Calculated properties

- Ra2CmMoO6 [I4/mmm]: r2SCAN+U ΔE to next VB (same spin) 0.80 eV
- orthorhombic AgCoF₄ [No. 65]: r2SCAN+U ΔE to next VB (same spin) 0.02 eV
- monoclinic K₃Sc₂UTe₆ [No. 12]: r2SCAN+rVV10 ΔE to next VB (same spin) 0.00 eV
- BiSc2NpO8 [Cmmm]: r²SCAN ΔE to next VB (same spin) 0.37 eV
- Sr2PdRhO6 [C2/m]: r²SCAN ΔE to next VB (same spin) 0.14 eV
- orthorhombic MgGaVO₄ [No. 74]: r2SCAN+U ΔE to next VB (same spin) 0.00 eV
- orthorhombic Sr₄N₂Cl₅ [No. 71]: r2SCAN+rVV10 ΔE to next VB (same spin) 0.61 eV
- triclinic Li₂GaVO₄ [No. 2]: r2SCAN+U ΔE to next VB (same spin) 0.00 eV
- monoclinic TlHgMnCl₅ [No. 15]: r2SCAN+U+rVV10 ΔE to next VB (same spin) 0.00 eV
- orthorhombic FrGdZnS₃ [No. 63]: r2SCAN+rVV10 ΔE to next VB (same spin) 0.00 eV
- monoclinic Li₃Mn₂TaS₆ [No. 12]: r²SCAN ΔE to next VB (same spin) 0.47 eV
- AcCrPoO6 [P-31c]: r²SCAN ΔE to next VB (same spin) 0.00 eV
- orthorhombic PbMgMn₂F₈ [No. 65]: r2SCAN+U ΔE to next VB (same spin) 0.25 eV
- monoclinic CrS₂IO₈ [No. 12]: r2SCAN+U ΔE to next VB (same spin) 0.11 eV
- monoclinic Tl₂CmP₂S₇ [No. 12]: r2SCAN+rVV10 ΔE to next VB (same spin) 0.10 eV
- tetragonal Ca₃Cu₂O₄Cl₂ [No. 139]: r²SCAN ΔE to next VB (same spin) 0.00 eV